An Al substitutional on Zn in orthorhombic CdZnO<sub>2</sub> (cadmium zinc oxide) (Pna2<sub>1</sub>) (under the most favorable growth conditions for the defect) was studied in r2SCAN with HSE06 band edges (remark: further charges may be stable; Its formation energy is below zero at every Fermi level, so either the crystal takes up this defect in bulk, or a competing phase that would limit it isn't listed), where its formation energy with Fermi level in mid gap equals -1.35 eV.